Computed values

| Compound | Method | Remark | Result |
|---|---|---|---|
| bilayer Hf2PTe2 | r²SCAN+rVV10 | this method failed a lab check: work of separation | work of separation 0.349 J/m² |
| tetragonal HfO2(001) with a rock-salt MgO(100) overlayer | r²SCAN+rVV10 | - | work of separation 0.632 J/m²; shortest distance across 2.07 Å; interface dipole -0.759 eV |
| Fm-3m LaSe(100) on P21/c La2SiO5(010) | r²SCAN+rVV10 | this method failed a lab check: work of separation | work of separation 0.93 J/m² |
| bcc Cs(100) with a cubic HfN(100) overlayer | r²SCAN+rVV10 | - | work of separation 0.37 J/m²; shortest distance across 3.39 Å; contact potential 0.35 eV |
| K(110) bonded to Ta-terminated TaN(10−12) (tungsten carbide type) | r²SCAN+rVV10 | - | work of separation 1.11 J/m²; work of adhesion (at most twice the metal's surface energy) 0.265 J/m²; contact angle 0 degrees; spacing 2.60 Å |
| P63/mmc Mg(10-10) on P42/n Zr3Ge(110), fit 3 | r²SCAN+rVV10 | - | work of separation 2.28 J/m²; shortest distance across 2.88 Å; contact potential -0.118 eV |
| hexagonal Ni3N(0001) with a body-centered tetragonal In(001) overlayer, lattice match 3 | r²SCAN+rVV10 | - | work of separation 2.85 J/m²; shortest distance across 2.51 Å; contact potential -1.17 eV |
| cubic NaBr(100) with a hexagonal Ti(0001) overlayer, lattice match 2 | r²SCAN+rVV10 | this method failed a lab check: work of separation | work of separation 0.581 J/m² |
| I4/mmm MoSi2(110) on P63/mmc Zn(0001) | r²SCAN+rVV10 | - | work of separation 2.26 J/m²; shortest distance across 2.69 Å; contact potential -0.0368 eV |
| ferroelectric orthorhombic ZrO2(210) with a rhombohedral LiCoO2(0001) overlayer | r²SCAN+rVV10 | - | work of separation 1.72 J/m²; shortest distance across 1.75 Å; interface dipole -2.30 eV |
| trigonal SiO2(01-11) with a rhombohedral GeTe(11-20) overlayer, lattice match 3 | r²SCAN+rVV10 | - | work of separation 0.167 J/m²; shortest distance across 1.84 Å; interface dipole -0.0432 eV |
| hexagonal NbSi2(10-10) with a cubic YPd3(110) overlayer | r²SCAN+rVV10 | - | work of separation 3.85 J/m²; shortest distance across 2.23 Å; contact potential 0.01 eV |
| Fm-3m NaH(100) on P63/mmc InSe(0001) | r²SCAN+rVV10 | - | work of separation 0.220 J/m²; shortest distance across 3.11 Å; interface dipole -0.194 eV |
| hexagonal WSe2(0001) with a cubic GaAs(110) overlayer | r²SCAN+rVV10 | - | work of separation 0.25 J/m²; shortest distance across 3.50 Å; interface dipole 0.02 eV |
| L-Mg2NF(001) with an anti-Ruddlesden–Popper Ca4Bi2O(001) overlayer | r²SCAN+rVV10 | - | work of separation 0.65 J/m²; shortest distance across 2.47 Å; interface dipole 1.08 eV |
| cubic ZnGa2O4(100) with a defect chalcopyrite ZnAl2Te4(100) overlayer | r²SCAN+rVV10 | - | work of separation 1.44 J/m²; shortest distance across 1.81 Å; interface dipole 0.371 eV |
| rhombohedral Al2O3(0001) with a trigonal SrZn2As2(0001) overlayer | r²SCAN+rVV10 | - | work of separation 1.05 J/m²; shortest distance across 2.05 Å; interface dipole 0.229 eV |
| cubic CoSi2(111) with a cubic ScAl3(111) overlayer | r²SCAN+rVV10 | - | work of separation 2.68 J/m²; shortest distance across 2.47 Å; contact potential -0.840 eV |
| orthorhombic RbO(011) with a cubic BP(110) overlayer | r²SCAN+rVV10 | - | work of separation 0.505 J/m²; shortest distance across 3.44 Å; interface dipole 3.03 eV |
| Cr(110) bonded to N-terminated antiperovskite-structured Ti3AlN(001) | r²SCAN+rVV10 | - | work of separation 3.10 J/m²; work of adhesion (at most twice the metal's surface energy) 3.10 J/m²; contact angle 90.6 degrees; spacing 2.02 Å |
| cubic PbSe(110) with a rhombohedral RbErO2(10-14) overlayer | r²SCAN+rVV10 | - | work of separation 0.552 J/m²; shortest distance across 2.38 Å; interface dipole -2.06 eV |
| rhombohedral RbLaS2(0001) with a rhombohedral Bi2Te3(0001) overlayer | r²SCAN+rVV10 | - | work of separation 0.21 J/m²; shortest distance across 3.81 Å |
| cubic GeTe(100) with an emplectite BiCuS2(001) overlayer | r²SCAN+rVV10 | - | work of separation 0.38 J/m²; shortest distance across 2.59 Å |
| hexagonal CdS(0001)A with a cubic Rb2O(111) overlayer | r²SCAN+rVV10 | - | work of separation 0.87 J/m²; shortest distance across 2.15 Å; interface dipole -3.53 eV |